With DFT-PBEsol, we obtain for cubic TiWMoIr (F-43m, #216) a volume of the conventional unit cell (16 atoms) of 239.6 Å³ and a volume per atom of 14.97 Å³. With DFT-PBEsol, we obtain for tetragonal vanadyl molybdate (VMoO₅) (I4mm, #107) a volume of the conventional unit cell of 228.0 Å³ and a number of atoms in the cell of 14. With PET-OMAD-S (machine-learned potential), we obtain for CaHgIn10 (P6/mmm) a volume of the conventional unit cell of 336.3 Å³ and a number of atoms in the cell of 12. With DFT (r2SCAN), we obtain for tetragonal RhAl₅ (I4/mcm, #140) a volume of the conventional unit cell of 394.6 Å³ and a number of atoms in the cell of 24. With MACE-MPA-0 (machine-learned potential), we obtain for Sn5Si9 (R3m) a volume of the conventional unit cell (hexagonal axes, Z = 3) of 1068 Å³ and a volume per atom of 25.43 Å³. With SevenNet-l3i5 (machine-learned potential), we obtain for orthorhombic Cu₂HgSnTe₄ (Aem2, #39) a volume of the conventional unit cell of 993.9 Å³ and a number of formula units Z of 4. Calculations on monoclinic SrSbO₂Cl (P2₁/m, #11) with MACE-MPA-0 (machine-learned potential) yield a volume of the conventional unit cell (Z = 2) of 217.5 Å³. With DFT (r2SCAN), we obtain for Mg3In2Sn (P4/mmm) a volume of the conventional unit cell of 137.5 Å³ and a number of atoms in the cell of 6.